Within HSE06+D3(BJ), trigonal HfZr₂S₅Se in P3m1 is found to have a ΔHf of -1.8 eV atom⁻¹.
Within r²SCAN+rVV10, monoclinic CsCrP₂Se₂S₅ in C2 is found to have a ΔHf of -0.7 eV atom⁻¹.
C6H5AgN2S in P212121 was studied in r²SCAN+rVV10, where its ΔHf equals 0.1 eV atom⁻¹.
hexagonal RuRh in P6̄m2 was studied in r2SCAN meta-GGA, where its ΔHf equals 0.0 eV atom⁻¹.
Within r2SCAN meta-GGA, orthorhombic Ca₃Pd₃Ag in Cmcm is found to have a ΔHf of -0.6 eV atom⁻¹.
Within HSE06+D3, Cd4ZnSe5 in R3m is found to have a ΔHf of -0.7 eV atom⁻¹.
Within r2SCAN meta-GGA, orthorhombic Mg₃Pt₅ in Pbam is found to have a ΔHf of -0.8 eV atom⁻¹.
Within r2SCAN meta-GGA, trigonal ScRu₃Ga₂ in P3̄m1 is found to have a ΔHf of -0.5 eV atom⁻¹.
trigonal InAl₅P₃Sb₃ in P3m1 was studied in GGA-PBEsol, where its ΔHf equals -0.2 eV atom⁻¹.
rhombohedral Ti₂AuC in R3̄m was studied in GGA-PBEsol, where its ΔHf equals -0.7 eV atom⁻¹.
monoclinic Ca₃LaIr in C2/m was studied in r2SCAN meta-GGA, where its ΔHf equals -0.3 eV atom⁻¹.
Within PET-OMAD-S (machine-learned potential), SnSi3Ge6 in Cm is found to have a ΔHf of 0.0 eV atom⁻¹.
monoclinic ZrTiTe₆ in Pm was studied in r2SCAN meta-GGA (remark: doubtful: it includes the strain energy of another functional's geometry), where its ΔHf equals -0.7 eV atom⁻¹.
Ir3Cu5 in P4/n was studied in r2SCAN meta-GGA, where its ΔHf equals 0.1 eV atom⁻¹.
Within r²SCAN+U, monoclinic La₄Cu₃MoO₁₂ in P2₁/m is found to have a ΔHf of -2.6 eV atom⁻¹.
TiMoS2Te2 in P3m1 was studied in rVV10, where its ΔHf equals -0.7 eV atom⁻¹.
monoclinic PdTaNbTe₆ in Cm was studied in HSE06 hybrid DFT (remark: doubtful: it includes the strain energy of another functional's geometry), where its ΔHf equals -0.5 eV atom⁻¹.
rhombohedral Ge₂Sn₇C in R3m was studied in GGA-PBEsol, where its ΔHf equals 0.4 eV atom⁻¹.
Within WC, monoclinic Cs₂SrZn₂S₄ in C2/m (remark: doubtful: it includes the strain energy of another functional's geometry) is found to have a ΔHf of -1.4 eV atom⁻¹.
orthorhombic Mg₂LaNi in Cmcm was studied in HSE06 hybrid DFT (remark: doubtful: it includes the strain energy of another functional's geometry), where its ΔHf equals -0.3 eV atom⁻¹.
rhombohedral Mg₃IrO₆ in R3̄ was studied in HSE06 hybrid DFT, where its ΔHf equals -1.9 eV atom⁻¹.
Within r2SCAN meta-GGA, cubic CaTiPb₂O₆ in F4̄3m is found to have a ΔHf of -2.1 eV atom⁻¹.
Within r2SCAN meta-GGA, rhombohedral ZrTa₂C₂ in R3̄m is found to have a ΔHf of -0.8 eV atom⁻¹.
Within r2SCAN meta-GGA, NaLu(SO4)2 in P21/m is found to have a ΔHf of -2.2 eV atom⁻¹.
orthorhombic TlYHgTe₃ in Cmcm was studied in r2SCAN meta-GGA, where its ΔHf equals -0.9 eV atom⁻¹.
Within r²SCAN+rVV10, CuH10As4O16 in P-1 is found to have a ΔHf of -1.2 eV atom⁻¹.
Within r²SCAN+rVV10, monoclinic Nb₂SiO₇ in P2 is found to have a ΔHf of -2.9 eV atom⁻¹.
MgSb2Se4 in R-3m was studied in r²SCAN+rVV10, where its ΔHf equals -0.6 eV atom⁻¹.
Within MACE-MPA-0 (machine-learned potential), Sr3Ti2PbO9 in P-3m1 is found to have a ΔHf of -2.8 eV atom⁻¹.
Within r²SCAN+rVV10, monoclinic KPrGeSe₄ in P2₁ is found to have a ΔHf of -1.3 eV atom⁻¹.
orthorhombic Sb₃As in Pmm2 was studied in r²SCAN+rVV10, where its ΔHf equals 0.0 eV atom⁻¹.
monoclinic LiPuSn₂Se₄ in P2/m was studied in r²SCAN+rVV10, where its ΔHf equals -1.0 eV atom⁻¹.